DFT results

When Cd$_{2}$SeTe [R$\bar{3}$m] is calculated with MACE-MPA-0 (machine-learned potential), the unit-cell volume (hexagonal axes) is 315.4 Å³ and the number of atoms in the cell is 12. We ran r2SCAN+rVV10 on Cd$_{4}$As$_{2}$Br$_{3}$ [Pa$\bar{3}$] and found that its unit-cell volume is 2010 Å³ and its number of atoms in the cell is 72.